Calculated properties

Crystal	Space group	System	Method	Remark	Enthalpy of formation [eV atom⁻¹]
GdBiFe₂O₆	Pmn2₁, #31	-	HSEsol	-	-2.12
Y₂Pt₃RhAl₂	P3m1, #156	-	HSE06 hybrid DFT	doubtful: it includes the strain energy of another functional's geometry	-1.27
Co₅Ga	C2/m, #12	-	MACE-MPA-0 (machine-learned potential)	-	-0.05
Ru₃Al₅	P-6m2, #187	-	PET-OMat-S (machine-learned potential)	-	-0.33
AgIn₃As₂Se₂	P-4m2, #115	-	MS0	-	-0.33
Y₆ScGaN₈	P2/m, #10	-	PET-OMAD-S (machine-learned potential)	-	-1.63
Ca₃HfZr₂Bi₆	C2/m, #12	-	DFT (PBEsol)	-	-0.57
HfPtO4	Cmmm	-	RPA@r²SCAN	doubtful: it includes the strain energy of another functional's geometry	-2.10
YV₀.₅Al₀.₅O₃	Pnma, #62	random-alloy phase	r²SCAN+U	-	-3.50
La₃Hg₂	I4/mmm, #139	-	DFT (PBEsol)	-	-0.44
CdZnO(OH)F	R-3m, #166	-	HSE06+D3	-	-1.43
CaPdIrO₆	P-31c, #163	-	r2SCAN meta-GGA	-	-1.26
Pb₄SnS₃Se₂	Cm, #8	-	BEEF-vdW	doubtful: it includes the strain energy of another functional's geometry	-0.58
KMn2Fe8GaAs4	P4/m	-	r2SCAN meta-GGA	-	-0.17
BaPb3Sb2O	I4mm	-	HSE06 hybrid DFT	-	-0.61
AgPdAuO4	Pmc21	-	r2SCAN meta-GGA	-	-0.28